* Fe₂OF₄ in P1̄, triclinic: r²SCAN+U largest local moment 3.99 Bohr magnetons, saturation magnetization 0.00 T, FM stabilisation energy against the most favourable competing order -179 meV per magnetic atom
* BiTh2O2 in I4/mmm: r2SCAN meta-GGA largest local moment 0.13 Bohr magnetons, magnitude of the spin polarization at the Fermi level 93 %